crystal, symmetry, case, measured, method, remark, computed band gap [eV]
Nb2Ga, P42/mnm, -, -, r²SCAN, -, 0.0
Y3CoGe2, Pnma, -, -, HSE06, -, 0.0
MnPtSe4, C2/m, -, -, r2SCAN+rVV10, -, 0.0
CuZnTe2, I-42d, -, -, HSE06, -, 0.0
KMoO2(PO4), Fddd, -, -, HSE06, -, 4.4
Sc5Ti4N7, R-3m, -, -, r²SCAN, -, 0.0
Ti8Re, I4/mmm, -, -, PBEsol, -, 0.0
RbAuPo, P63/mmc, -, -, HSE06, -, 0.0
FeGa2GeO6, C2/c, -, -, r2SCAN+U, -, 0.9
C22H28Br2N4O2PtS2, P-1, -, -, HSE06, -, 3.2
monoclinic WO3, P21/c, -, band gap 2.7 eV (indirect), HISS+SOC, "doubtful: the cells may differ in a second way, such as a distortion that only some of them made, so their differences needn't come from the stated change", 3.4
rocksalt gallium monotelluride, -, -2% uniaxial deformation along [111], unstrained GaTe (phase not stated): band gap 1.65 eV (direct), HSE06, -, 0.0